Calculated properties

rutile GeO2 in P4_2/mnm, point defect S_O; r2SCAN with HSE06 band edges (remark: further charges may be stable); ZPL (e⁻ capture at q = +1): 2.21 eV; Franck-Condon shift dFC for capture of an electron by a center of charge +1: 0.87 eV; mean phonon energy of the q → q − 1 electron-capture transition with q = +1: 75 meV; emission peak energy for radiative electron capture in charge state +1: 1.33 eV
Y3Au3Sb4 in I-43d, point defect O_Sb; r2SCAN with HSE06 band edges (remark: further charges may be stable); ZPL (e⁻ capture at q = 0): 0.52 eV; Franck-Condon shift dFC for capture of an electron by a center of charge 0: 0.07 eV; emission peak energy for radiative electron capture in charge state 0: 0.44 eV; luminescence band width at 300 K for capture of an electron by the defect with charge 0: 0.15 eV
Sr2MgTeO6 in C2/m, point defect Sr_Mg; r2SCAN with HSE06 band edges; ZPL (e⁻ capture at q = +1): 3.84 eV; Franck-Condon shift dFC for capture of an electron by a center of charge +1: 1.55 eV; mean phonon energy of the q → q − 1 electron-capture transition with q = +1: 58 meV; Huang–Rhys factor S (lower bound, electron capture, q = +1): 26.8; classical electron capture barrier ΔEb (initial charge +1): 0.85 eV; emission peak energy for radiative electron capture in charge state +1: 2.29 eV
Mg2CdZnS4 in I-42m, Mg vacancy; r2SCAN with HSE06 band edges; ZPL (e⁻ capture at q = -1): 1.54 eV; Franck-Condon shift dFC for capture of an electron by a center of charge -1: 0.61 eV; mean phonon energy of the q → q − 1 electron-capture transition with q = -1: 27 meV; Huang–Rhys factor S (lower bound, electron capture, q = -1): 22.8; classical electron capture barrier ΔEb (initial charge -1): 0.35 eV; emission peak energy for radiative electron capture in charge state -1: 0.93 eV
ZnGeAsP in Cc, point defect V_Ge; r2SCAN with HSE06 band edges; 0–0 transition energy for hole capture starting from charge state -2: 1.17 eV; relaxation energy for hole capture in charge state -2: 0.40 eV; peak emission energy Eem for hole capture at charge -2 (if radiative): 0.77 eV; PL FWHM (300 K, hole capture, initial charge -2): 0.35 eV
C10H14Cu2I2N4Se2 in P21/c, H vacancy, site 4e at 0.42 0.17 0.08; r2SCAN+rVV10 with HSE06 band edges (remark: further charges may be stable); 0–0 transition energy for hole capture starting from charge state -1: 2.02 eV; relaxation energy for hole capture in charge state -1: 0.46 eV; ⟨ħω⟩ (h⁺ capture, initial q = -1): 97 meV; classical barrier for nonradiative hole capture in charge state -1: 1.31 eV; peak emission energy Eem for hole capture at charge -1 (if radiative): 1.56 eV; PL FWHM (300 K, hole capture, initial charge -1): 0.51 eV
Sr3AlSb3 in Cmce, point defect Co_Al; r2SCAN+rVV10 with HSE06 band edges; ZPL (e⁻ capture at q = 0): 0.64 eV; Franck-Condon shift dFC for capture of an electron by a center of charge 0: 0.18 eV; mean phonon energy of the q → q − 1 electron-capture transition with q = 0: 18 meV; Huang–Rhys factor S (lower bound, electron capture, q = 0): 10.1; classical electron capture barrier ΔEb (initial charge 0): 0.30 eV; emission peak energy for radiative electron capture in charge state 0: 0.46 eV
Sc6TeO12 in R-3, point defect O_i; r2SCAN with HSE06 band edges; 0–0 transition energy for hole capture starting from charge state -1: 2.97 eV; classical barrier for nonradiative hole capture in charge state -1: 0.03 eV